{"compound": "Rh4Ag5", "space_group": "I4/mmm", "method": "DFT (PBEsol)", "volume of the conventional unit cell [Å³]": 272.3, "number of formula units Z": 2, "volume per atom [Å³]": 15.13}